Computed values

triclinic C₇H₁₁O₁₅S₂Sc₃ [P1̄, No. 2] / r²SCAN+rVV10 / average Sc Bader charge 2.19 e / average H Bader charge 0.49 e / average C Bader charge 0.20 e / average O Bader charge -1.34 e / average S Bader charge 3.40 e
tetragonal gallium aluminum antimonide (Ga₂AlSb₃) [I4̄m2, No. 119] / r²SCAN+rVV10 / average phonon frequency of the Ga atoms 164 cm^-1 / average phonon frequency of the Al atoms 284 cm^-1 / average phonon frequency of the Sb atoms 126 cm^-1
cubic intermetallic Sr₈Ni [Fm3̄m, No. 225] / r2SCAN / Sr–Ni nearest-neighbor distance 2.96 Å / NN Sr–Sr separation 4.18 Å
MgV2O6 [C2/c], electrons / HSE06 with spin–orbit coupling (remark: The electrons are so heavy that they may hop rather than move in bands, which the calculation assumes) / Seebeck coefficient at 300 K and a carrier concentration of 1e+18 cm⁻³ -765 μV/K / Seebeck coefficient at 300 K and a carrier concentration of 1e+19 cm⁻³ -567 μV/K / Seebeck coefficient at 300 K and a carrier concentration of 1e+20 cm⁻³ -369 μV/K / Seebeck coefficient at 300 K and a carrier concentration of 1e+21 cm⁻³ -177 μV/K
orthorhombic BiMg₂O₂(AsO₄) [Cmcm, No. 63] / r²SCAN shifted to the HSE06 gap with spin–orbit coupling / threshold energy for direct absorption of 1 per micrometer 4.53 eV / calculated absorption onset energy minus bandgap 0.08 eV / threshold energy for direct absorption of 10 per micrometer 4.97 eV / 589 nm absorption coefficient due to k-conserving transitions 0.00 per μm / ideal solar cell efficiency η (thickness L = 0.5 μm, direct absorption) 0.0 %
antifluorite Li2Se [Fm-3m] / r²SCAN+rVV10 / total magnetic moment per atom 0.00 Bohr magnetons per atom
monoclinic Ba₂P₇Cl [P2₁/m, No. 11], positive charge carriers (holes) / r²SCAN with spin–orbit coupling / Seebeck coefficient at 300 K and a carrier concentration of 1e+18 cm⁻³ 546 μV/K / Seebeck coefficient at 300 K and a carrier concentration of 1e+19 cm⁻³ 349 μV/K / Seebeck coefficient at 300 K and a carrier concentration of 1e+20 cm⁻³ 166 μV/K / Seebeck coefficient at 300 K and a carrier concentration of 1e+21 cm⁻³ 45 μV/K
tetragonal intermetallic V₅MoMn₄ [P4/mmm, No. 123] / r2SCAN / bare plasma frequency ωpl 3.26 eV / vF,rms 3.57 ×10⁵ m/s / ρ0λ product 19.0 ×10⁻¹⁶ Ω m² / lowest plasma frequency ωp 0.93 eV / ħω_p (max) 3.94 eV / ρλ along the most favorable axis 13.3 ×10⁻¹⁶ Ω m²
BaPtSeO6 [P312] / r2SCAN / in-plane (ab) electron effective mass 1.1 m_0 / electron effective mass along the c axis 2.3 m_0
AlB2-type HfB2 [P6/mmm], dilute Fe solute / r2SCAN (remark: it replaces Hf) / enthalpy of solution at saturation 1.14 eV / misfit volume ΔV -3.4 Å³ per solute atom / impurity moment μ_imp 3.3 Bohr magnetons
orthorhombic calcium silver antimonide (CaAgSb) [Pnma, No. 62], positive charge carriers (holes) / r²SCAN with spin–orbit coupling (remark: The undoped crystal's own electrons and holes change the coefficient by 10 μV/K or more up to 10¹⁸ per cm³ at 300 K, up to 10¹⁹ at 600 K and up to 10¹⁹ at 900 K, and the second set's often at heavier doping and lower temperature too. Those values hang on the gap, and on giving electrons and holes the same relaxation time. r2SCAN usually makes a gap too narrow. HSE06 gives these bands a gap of 0.33 eV) / Seebeck coefficient at 600 K and a carrier concentration of 1e+18 cm⁻³ 46 μV/K / Seebeck coefficient at 600 K and a carrier concentration of 1e+19 cm⁻³ 114 μV/K / Seebeck coefficient at 600 K and a carrier concentration of 1e+20 cm⁻³ 73 μV/K
trigonal CoAs₂O₆ [P3̄1m, No. 162] / r2SCAN (remark: not the ground state) / lowest optical-branch frequency at the BZ center (negative for an imaginary mode) 177.6 cm^-1
Ag3Mn3TiS8 [R-3m] / r2SCAN / average Ag Bader charge 0.55 e / average Mn Bader charge 1.33 e / average Ti Bader charge 1.89 e / average S Bader charge -0.94 e
AgCu4Sn [F-43m] / PBEsol / bulk elastic modulus 130 GPa
monoclinic calcium nickel oxide (Ca₂Ni₃O₈) [C2/m, No. 12] / r²SCAN+U with spin–orbit coupling (remark: The undoped crystal's own electrons and holes change the coefficient by 10 μV/K or more up to 10¹⁹ per cm³ at 900 K, and the second set's often at heavier doping and lower temperature too. Those values hang on the gap, and on giving electrons and holes the same relaxation time. HSE06 gives these bands a gap of 2.47 eV) / Seebeck coefficient along the most conductive principal axis at 600 K without doping -480 μV/K / Seebeck coefficient along the most conductive principal axis at 900 K without doping -390 μV/K / intrinsic Seebeck coefficient along the second most conductive axis at 600 K 145 μV/K / intrinsic Seebeck coefficient along the second most conductive axis at 900 K 71 μV/K / thermoelectric power of the undoped crystal along its least conducting principal axis at 600 K -782 μV/K / thermoelectric power of the undoped crystal along its least conducting principal axis at 900 K -374 μV/K
monoclinic indium gallium aluminum arsenide (InGa₃Al₂As₆) [Pm, No. 6], point defect Va_Ga⁰ (site 2 of 3), 48 atoms per supercell / TASK / calculated largest spacing between adjacent energy levels near the Fermi level 1.621 eV / calculated HOMO-LUMO gap 0.000 eV
hexagonal strontium copper arsenide (SrCuAs) [P6₃/mmc, No. 194], (101̄2) surface, terminated by CuAs over 2 Sr / r2SCAN / directionally averaged tensile surface stress 0.1 N/m
SrReCl6 [R-3] / r²SCAN+rVV10 / spacing between the uppermost valence band and the next one of like spin 0.06 eV
monoclinic rubidium thallium silver bromide (RbTlAgBr₆) [C2, No. 5] / r²SCAN+rVV10 / heat of formation -0.78 eV atom⁻¹
BiAlSeCl4 [I-4] / HSE06 / calculated minimum direct band gap 3.44 eV / calculated Eg (with SOC) 2.16 eV / calculated lowest direct bandgap including spin-orbit interaction 2.19 eV
hexagonal NbB₂(101̄1)/cubic Ca₃SnO(110) interface / r²SCAN+rVV10 (remark: this method failed a lab check: work of separation) / interface separation energy 1.14 J m-2
monoclinic intermetallic Hf₂Au₆In [C2/m, No. 12] / r2SCAN / average Hf Bader charge 1.89 e / average Au Bader charge -0.77 e / average In Bader charge 0.83 e
Sn2GeSiO8 [C2] / HSE06@PBE / calculated Eg 4.41 eV
hexagonal intermetallic Co₃Ga [P6₃/mmc, No. 194] / r2SCAN / worst-axis resistivity scaling figure of merit ρ0 × λ 7.96 ×10⁻¹⁶ Ω m² / charge-current spin polarization Pj 60 %